Calculated properties

Formula & Space group & System & Theory & Remark & Result \\
\hline
Fe6GaAl5 & Cmmm & - & r²SCAN & - & bulk modulus 140 GPa \\
Cs4PuF10 & I4/m & - & r²SCAN & - & magnetisation 0.068 T; spin polarisation at Fermi level 100 % \\
YInV$_{2}$O$_{8}$ & I$\bar{4}$m2 & Sn$_{V}$ (site 2 of 2), 1 in 6 & GGA-PBEsol & doubtful: the moment doesn't fit the electron count, so bands are partly filled on this k-mesh & net spin moment of the cell 0.788 μB; largest spin moment on one atom 0.098 μB \\
PdGeBi & C2/m & - & r²SCAN & - & permittivity at 633 nm (ε1) -6.8; permittivity at 633 nm (ε2) 29 \\
Ba$_{4}$Pt$_{3}$Cu & Pmm2 & - & r²SCAN & - & shear modulus 16.8 GPa; Young's modulus 43.9 GPa; Poisson ratio 0.31; density 8.23 g/cm³; hydrostatic bulk modulus 38.2 GPa; universal anisotropy index 0.13 \\
SnGe$_{5}$Si$_{2}$ & Cmm2 & +4.5% biaxial strain in the (001) plane & TPSS & - & density of states within about 0.2 eV of the Fermi level 0.049 states/eV per atom; energy relative to the unstrained cell 32.26 meV/atom; mean in-plane stress, positive in tension 4.427 GPa \\
Mn$_{3}$Fe$_{2}$NiAl$_{6}$ & Cmmm & - & DFT-LDA & doubtful: it includes the strain energy of another functional's geometry & formation energy -0.4 eV per atom \\
C$_{8}$H$_{12}$MnN$_{10}$O$_{2}$ & Cc & - & r2SCAN+rVV10 & - & elastic constant (C11) 17.3 GPa; elastic constant (C12) 21.5 GPa; elastic constant (C13) 11.1 GPa; elastic constant (C22) 67.0 GPa; elastic constant (C23) 21.4 GPa; elastic constant (C33) 28.1 GPa \\
CdHgZn3Te5 & Imm2 & - & r²SCAN & - & density 6.114 g/cm³; mean distance to the nearest neighbour 2.694 Å; lattice constant a 4.436 Å; lattice constant b 4.436 Å; lattice constant c 31.66 Å; mean distance from the Te site to its 4 nearest neighbours 2.727 Å \\
NbIrZn & Cmcm & - & GGA-PBEsol & - & lowest optical phonon at the zone centre (negative if imaginary) 80.40 cm⁻¹ \\
C11H11NO4 & P21 & - & r2SCAN+rVV10 & - & electrons per atom (filled shells, N 2p) 3.9; band centre from the valence band top (filled shells, N 2p) -5.23 eV \\
Sn2SeTe & Pmn21 & +0.8% uniaxial strain along [100] & r²SCAN & - & hole mass (harmonic mean over directions) 0.193 m_e \\